Simulation summary

We ran DFT-r2SCAN on NaTi2O4 (Pnma, No. 62) and found that its cell volume V is 292.0 Å³, its number of formula units Z is 4 and its volume per atom is 10.43 Å³.
When Fe2Ir (Cmcm) is calculated with DFT-r2SCAN, the cell volume V is 156.5 Å³, the number of formula units Z is 4 and the volume per atom is 13.04 Å³.
We ran r2SCAN+U on Cu3NiO6 (C2/m) and found that its cell volume V is 211.8 Å³ and its number of formula units Z is 2.
We ran SevenNet-0 (machine-learned potential) on Pb2Sn2TeS3 (P4/mmm, No. 123) and found that its cell volume V is 225.5 Å³ and its number of formula units Z is 1.
When full-Heusler Ru2TiSn is calculated with vdW-DF3-opt2, the cell volume V is 244.5 Å³ and the number of atoms in the cell is 16.
We ran DFT-HSE06 on CaMgRh2N2 (Fmmm, No. 69) and found that its cell volume V (Z = 8) is 691.1 Å³.
When Er2SiBr2 (P-3m1, No. 164) is calculated with r2SCAN+rVV10, the cell volume V is 138.2 Å³ and the number of formula units Z is 1.
We ran r2SCAN+rVV10 on Ni-MOF-74 (C8H2Ni2O6) and found that its cell volume V (hexagonal axes) is 3825 Å³ and its number of formula units Z is 9.